First-principles data

Task: estimate the TASK result for I4 Nb1 (space group Cmc2$_1$).
Answer: computed offset of the lowest direct gap above the band gap from the TASK meta-GGA 0.01 eV

Task: estimate the TASK result for O10 Sn3 Ti2 (space group Cmm2).
Answer: computed offset of the lowest direct gap above the band gap from the TASK meta-GGA 0.00 eV